Q: What does r2SCAN+U+rVV10 give for RbCaCrCl6 in P-31c?
A: The energy above the convex hull is 45 meV per atom and the crystallographic density D_x is 2.41 g/cc.

Task: estimate the r2SCAN result for ZnGa3ON3 in P1.
Answer: energy above the convex hull 32 meV per atom, cohesive energy per atom 4.27 eV atom⁻¹ and crystallographic density D_x 6.00 g/cc

Q: What does r2SCAN+rVV10 give for MgCdTe2 in Pm?
A: The energy above the convex hull is 71 meV per atom, the cohesive energy per atom is 2.74 eV atom⁻¹, the crystallographic density D_x is 4.76 g/cc and the formation energy with SOC is -0.694 eV atom⁻¹.

Task: estimate the r2SCAN+rVV10 result for Tl2CeScSe4 in P2/m.
Answer: energy above the convex hull 27 meV per atom, cohesive energy per atom 4.50 eV atom⁻¹ and crystallographic density D_x 6.67 g/cc

Task: estimate the r2SCAN+rVV10 result for ScPaTe4 in C2/m.
Answer: energy above the convex hull 27 meV per atom, cohesive energy per atom 4.64 eV atom⁻¹, crystallographic density D_x 6.34 g/cc and formation energy with SOC -1.145 eV atom⁻¹

Q: What does r2SCAN+U give for FeIn2AlO6 in R3?
A: The energy above the convex hull is 60 meV per atom and the crystallographic density D_x is 6.27 g/cc.

Task: estimate the r2SCAN result for Ca2AlTiSi2O9F in P1.
Answer: energy above the convex hull 0.0 meV per atom, cohesive energy per atom 6.40 eV atom⁻¹ and crystallographic density D_x 3.47 g/cc

Q: What does r2SCAN+rVV10 give for FrCuCl4 in C2/c?
A: The energy above the convex hull is 34 meV per atom, the crystallographic density D_x is 4.09 g/cc and the formation energy with SOC is -1.212 eV atom⁻¹.

Task: estimate the r2SCAN+rVV10 result for InGa2I3 in I4/mmm.
Answer: energy above the convex hull 127 meV per atom, cohesive energy per atom 2.50 eV atom⁻¹, crystallographic density D_x 4.80 g/cc and formation energy with SOC -0.311 eV atom⁻¹

Q: What does r2SCAN give for NaLiTcO4 in Cmcm?
A: The energy above the convex hull is 52 meV per atom, the cohesive energy per atom is 4.72 eV atom⁻¹ and the crystallographic density D_x is 3.45 g/cc.

Task: estimate the r2SCAN+rVV10 result for Rb3PdBr6 in P2_1/c.
Answer: energy above the convex hull 74 meV per atom, cohesive energy per atom 2.89 eV atom⁻¹ and crystallographic density D_x 4.02 g/cc

Q: What does r2SCAN give for Cs2AgBiF6 in Fm-3m?
A: The energy above the convex hull is 7 meV per atom, the cohesive energy per atom is 3.66 eV atom⁻¹, the crystallographic density D_x is 5.65 g/cc and the formation energy with SOC is -2.424 eV atom⁻¹.

Q: What does r2SCAN give for ThP2N4 in C2?
A: The energy above the convex hull is 232 meV per atom, the cohesive energy per atom is 5.50 eV atom⁻¹, the crystallographic density D_x is 6.80 g/cc and the formation energy with SOC is -0.949 eV atom⁻¹.

Q: What does r2SCAN give for CuMg30ZnO32 in P4/mmm?
A: The energy above the convex hull is 11 meV per atom, the cohesive energy per atom is 5.16 eV atom⁻¹ and the crystallographic density D_x is 3.82 g/cc.

Q: What does r2SCAN+rVV10 give for C15H12Cl2N2O3 in Cc?
A: The energy above the convex hull is 321 meV per atom, the cohesive energy per atom is 5.01 eV atom⁻¹ and the crystallographic density D_x is 1.62 g/cc.

Task: estimate the r2SCAN+rVV10 result for Ac6CrGe2S14 in P1.
Answer: energy above the convex hull 7 meV per atom, cohesive energy per atom 5.31 eV atom⁻¹, crystallographic density D_x 5.73 g/cc and formation energy with SOC -1.920 eV atom⁻¹

Task: estimate the r2SCAN+U+rVV10 result for CuNpCl5 in C2/c.
Answer: energy above the convex hull 48 meV per atom, crystallographic density D_x 4.04 g/cc and formation energy with SOC -1.669 eV atom⁻¹

Q: What does r2SCAN+U give for MnV5(PO4)6 in P1?
A: The energy above the convex hull is 65 meV per atom and the crystallographic density D_x is 3.39 g/cc.

Q: What does r2SCAN+rVV10 give for NaTlPaCl6 in P-31c?
A: The energy above the convex hull is 18 meV per atom, the cohesive energy per atom is 4.04 eV atom⁻¹, the crystallographic density D_x is 3.91 g/cc and the formation energy with SOC is -1.998 eV atom⁻¹.

Task: estimate the r2SCAN+rVV10 result for C15H10F3N5O2 in P-1.
Answer: energy above the convex hull 368 meV per atom, cohesive energy per atom 5.11 eV atom⁻¹ and crystallographic density D_x 1.67 g/cc

Task: estimate the r2SCAN+rVV10 result for SrInSnH in P3m1.
Answer: energy above the convex hull 0.0 meV per atom, cohesive energy per atom 3.10 eV atom⁻¹, crystallographic density D_x 5.50 g/cc and formation energy with SOC -0.508 eV atom⁻¹

Q: What does r2SCAN+U give for NaFe3O5 in Pnnm?
A: The energy above the convex hull is 17 meV per atom and the crystallographic density D_x is 4.61 g/cc.

Q: What does r2SCAN+rVV10 give for C15H6BrNO3 in P-1?
A: The energy above the convex hull is 308 meV per atom, the cohesive energy per atom is 5.67 eV atom⁻¹ and the crystallographic density D_x is 1.87 g/cc.

Q: What does r2SCAN+rVV10 give for C14H15IO4S in P-1?
A: The energy above the convex hull is 216 meV per atom, the cohesive energy per atom is 4.76 eV atom⁻¹, the crystallographic density D_x is 1.88 g/cc and the formation energy with SOC is -0.221 eV atom⁻¹.

Q: What does r2SCAN+rVV10 give for BaCa2SnI8 in P2/m?
A: The energy above the convex hull is 67 meV per atom, the cohesive energy per atom is 3.32 eV atom⁻¹, the crystallographic density D_x is 4.28 g/cc and the formation energy with SOC is -1.494 eV atom⁻¹.

Q: What does r2SCAN+U give for K2Fe3(P2O7)2·2H2O in P2_1/c?
A: The energy above the convex hull is 0.0 meV per atom and the crystallographic density D_x is 3.03 g/cc.

Task: estimate the r2SCAN+rVV10 result for Cs2GaNpCl6 in Fm-3m.
Answer: energy above the convex hull 110 meV per atom, cohesive energy per atom 3.82 eV atom⁻¹, crystallographic density D_x 3.79 g/cc and formation energy with SOC -2.066 eV atom⁻¹

Task: estimate the r2SCAN result for RbSbTeO6 in P312.
Answer: energy above the convex hull 24 meV per atom, cohesive energy per atom 4.00 eV atom⁻¹, crystallographic density D_x 4.69 g/cc and formation energy with SOC -1.481 eV atom⁻¹

Q: What does r2SCAN give for MgInAlS4 in I-4?
A: The energy above the convex hull is 15 meV per atom, the cohesive energy per atom is 4.00 eV atom⁻¹ and the crystallographic density D_x is 2.90 g/cc.

Q: What does r2SCAN give for TaRhGe in F-43m?
A: The energy above the convex hull is 0.0 meV per atom, the cohesive energy per atom is 6.38 eV atom⁻¹, the crystallographic density D_x is 11.33 g/cc and the formation energy with SOC is -0.614 eV atom⁻¹.

Q: What does r2SCAN+rVV10 give for HgAuF5 in P-1?
A: The energy above the convex hull is 22 meV per atom, the cohesive energy per atom is 2.68 eV atom⁻¹, the crystallographic density D_x is 8.68 g/cc and the formation energy with SOC is -1.400 eV atom⁻¹.

Q: What does r2SCAN give for Sr3CaF8 in I4/mmm?
A: The energy above the convex hull is 10 meV per atom, the cohesive energy per atom is 5.44 eV atom⁻¹ and the crystallographic density D_x is 4.07 g/cc.